Computed values

1. platinum monosilicide (Pm-3m): MACE-MPA-0 (machine-learned potential) volume of the conventional unit cell (Z = 1) 28.94 Å³
2. Pd2AuGaO5 (P21/m): r2SCAN+rVV10 volume of the conventional unit cell (Z = 2) 224.6 Å³
3. zinc germanium dinitride (R3m): DFT (PBE) volume of the conventional unit cell (hexagonal axes, Z = 3) 145.6 Å³
4. Pb2Ge3SeTe4 (Imm2): SOGGA (remark: doubtful: it relaxed to a cell whose proportions differ from the given one's by over 8%) volume of the conventional unit cell 549.0 Å³, number of formula units Z 2
5. KHg2AlS4 (I222): HSE06 hybrid DFT volume of the conventional unit cell 430.2 Å³, number of atoms in the cell 16
6. Ni2GaSi3 (Pn-3m): r2SCAN meta-GGA volume of the conventional unit cell (Z = 2) 159.5 Å³
7. Ge2SiN4 (R3m): rVV10 volume of the conventional unit cell (hexagonal axes, 42 atoms) 418.5 Å³
8. shandite-type Pd3Pb2S2: DFT (PBEsol) volume of the conventional unit cell (hexagonal axes, Z = 3) 422.3 Å³
9. Cd3Te2Se (Cmc21): r2SCAN meta-GGA volume of the conventional unit cell (Z = 4) 792.1 Å³
10. V6PtSi (Pm-3): DFT-LDA volume of the conventional unit cell (8 atoms) 101.5 Å³
11. TlGaCl6 (C2): DFT-LDA volume of the conventional unit cell (16 atoms) 381.6 Å³, volume per atom 23.85 Å³
12. KCdP (P-6m2): DFT (PBEsol) volume of the conventional unit cell (Z = 1) 82.44 Å³